{"compound": "CoNiP", "space_group": "P4/nmm", "method": "PBEsol", "cell volume V [Å³]": 64.89, "number of atoms in the cell": 6, "volume per atom [Å³]": 10.81}
{"compound": "cubic Cs₂AlIO₆", "space_group": "Fm-3m", "method": "r2SCAN+rVV10", "unit-cell volume [Å³]": 529.6, "number of formula units Z": 4, "volume per atom [Å³]": 13.24}
{"compound": "titanium dioxide-B", "method": "PBE", "conventional cell volume (24 atoms) [Å³]": 290.9, "volume per atom [Å³]": 12.12}
{"compound": "CoNiSi2", "space_group": "Pmc21", "method": "PBEsol", "unit-cell volume (Z = 2) [Å³]": 92.74, "volume per atom [Å³]": 11.59}
{"compound": "trigonal Sc₄O₄SeS", "space_group": "P-3m1", "method": "r2SCAN+rVV10", "volume of the conventional unit cell [Å³]": 138.0, "number of formula units Z": 1}
{"compound": "tetragonal WMo₃", "space_group": "P4/nmm", "method": "rSCAN", "unit cell volume [Å³]": 125.9, "number of formula units Z": 2, "volume per atom [Å³]": 15.74}
{"compound": "Ba8O7", "space_group": "P4/mmm", "method": "r2SCAN+rVV10", "unit cell volume [Å³]": 338.7, "number of atoms in the cell": 15}
{"compound": "orthorhombic Fe₂CoPt", "space_group": "Cmcm", "method": "EAM (force field)", "volume of the unit cell [Å³]": 185.7, "number of atoms in the cell": 16, "volume per atom [Å³]": 11.61}
{"compound": "monoclinic K₂CuAuBr₆", "space_group": "P2₁/c", "method": "r2SCAN+rVV10", "unit-cell volume [Å³]": 583.8, "number of formula units Z": 2}
{"compound": "CaNi2P2", "space_group": "I4/mmm", "method": "PBEsol", "unit cell volume [Å³]": 138.1, "number of atoms in the cell": 10}
{"compound": "VNbO4", "space_group": "F222", "method": "PET-OMat-S (machine-learned potential)", "unit-cell volume [Å³]": 310.0, "number of formula units Z": 4}
{"compound": "tetragonal La₄InSbS₉", "space_group": "P4₁2₁2", "method": "LDA", "volume of the unit cell (Z = 8) [Å³]": 2822, "volume per atom [Å³]": 23.52}